Calculated properties

zirconium molybdenum oxide (ZrMo$_{2}$O$_{8}$) (P$\bar{3}$m1, trigonal) by DFT-r2SCAN → cell volume (Z = 1) 184.1 Å³
rubidium barium tungsten oxide (Rb$_{4}$BaW$_{3}$O$_{12}$) (P6$_{3}$, hexagonal) by DFT-r2SCAN → cell volume (40 atoms) 876.4 Å³
intermetallic Sc$_{3}$Zr$_{5}$ (Cmmm, orthorhombic) by DFT-r2SCAN → cell volume (Z = 2) 377.9 Å³
In$_{5}$N$_{4}$P (I$\bar{4}$m2, tetragonal) by vdW-DF2 → cell volume 382.3 Å³, number of atoms in the cell 20
AsBa$_{4}$BrClRh (P2/m, monoclinic) by WC → cell volume 270.0 Å³, number of formula units Z 1
radium barium tantalum oxide (RaBa$_{3}$Ta$_{2}$O$_{9}$) (P6$_{3}$/m, hexagonal) by r2SCAN+rVV10 → cell volume (30 atoms) 529.2 Å³
niobium telluride (Nb$_{3}$Te$_{4}$) (P6$_{3}$/m, hexagonal) by DFT-PBEsol → cell volume 353.6 Å³, number of atoms in the cell 14, volume per atom 25.26 Å³
indium aluminum arsenide (In$_{3}$AlAs$_{4}$) (I$\bar{4}$2m, tetragonal) by DFT-PBEsol → cell volume 426.9 Å³, number of atoms in the cell 16, volume per atom 26.68 Å³
barium titanium tin oxide (Ba$_{2}$TiSnO$_{6}$) (P4/mmm, tetragonal) by DFT-PBEsol → cell volume (Z = 1) 133.3 Å³
Sc3Zr2Zn3 (Immm) by DFT-r2SCAN → cell volume 317.0 Å³, number of formula units Z 2
vanadium lead iodide (VPb$_{2}$I$_{6}$) (C2/m, monoclinic) by r2SCAN+rVV10 → cell volume (18 atoms) 712.8 Å³, volume per atom 39.60 Å³
Cs3KRb2Au3Cl3 (Cm) by DFT-PBEsol → cell volume 946.3 Å³, number of formula units Z 2
C$_{4}$HClN$_{2}$S$_{2}$ (P2$_{1}$/c, monoclinic) by HSE06+D3(BJ) → cell volume 652.6 Å³, number of formula units Z 4
F$_{2}$NRu (C222$_{1}$, orthorhombic) by DFT-r2SCAN → cell volume (16 atoms) 187.8 Å³, volume per atom 11.74 Å³
La2CoGaO6 (R-3) by r2SCAN+U → cell volume (hexagonal axes) 340.8 Å³, number of formula units Z 3, volume per atom 11.36 Å³
intermetallic Nb$_{2}$PtGa$_{3}$ (P6$_{3}$/mmc, hexagonal) by DFT-r2SCAN → cell volume (Z = 2) 186.0 Å³, volume per atom 15.50 Å³
intermetallic Ti$_{2}$TaSn (Fm$\bar{3}$m, cubic) by rVV10 → cell volume (16 atoms) 288.4 Å³
fergusonite LuNbO$_{4}$ by DFT-r2SCAN → cell volume 284.6 Å³, number of formula units Z 4
Nd3Si2O8Cl (Pnma) by DFT-r2SCAN → cell volume (56 atoms) 822.6 Å³
alpha-PbO2-type F$_{2}$Mg by DFT-PBEsol → cell volume (Z = 4) 130.0 Å³
RbAg2Au3 (Cmmm) by DFT-r2SCAN → cell volume 268.0 Å³, number of formula units Z 2, volume per atom 22.33 Å³
Cr3Te2Se2 (P-3m1) by r2SCAN+rVV10 → cell volume (7 atoms) 156.5 Å³
BGaLi$_{2}$S$_{4}$ (I$\bar{4}$, tetragonal) by PBEsol+D3(BJ) → cell volume 264.5 Å³, number of atoms in the cell 16
manganese tungstate (C2/m) by r2SCAN+U → cell volume 698.9 Å³, number of formula units Z 8